Task: estimate the r2SCAN result for Ir2BiSb5 (110) (space group C2/m, No. 12) (remark: on the BiSb2 side of (110), next to Ir).
Answer: r²SCAN co-adsorption energy of adjacent H2 fragments -0.61 eV

Task: estimate the r2SCAN+rVV10 result for MnOSe (space group Pnma) (at 300 K).
Answer: κL 30 W/(m·K), κ_lat without phonon-isotope scattering 31 W/(m·K), lattice thermal conductivity including grain-boundary scattering (100 nm grains) 14 W/(m·K), lattice thermal diffusivity (D_lat) 13 mm²/s, CV/V 2.24 MJ/(m³ K) and Cv-weighted anharmonic phonon linewidth as % of frequency 0.71

Task: estimate the r2SCAN result for Na2Te2AsPO10 (space group P1, No. 1).
Answer: strong-absorption onset (α = 10 μm⁻¹) 4.419 eV, reflectance at 589 nm 10.26 %, refractive index at 589 nm 1.942, extinction coefficient k at 589 nm 0.000, refractive index at 193 nm 2.026 and extinction coefficient k at 193 nm 0.983

Task: estimate the r2SCAN+U result for Cu2NiO2 (space group C2/c) (at 300 K).
Answer: phononic part of the thermal conductivity for heat flow along the crystallographic a axis 4.5 W/(m·K), κL along b 3.2 W/(m·K) and κ_lat (c axis) 6.7 W/(m·K)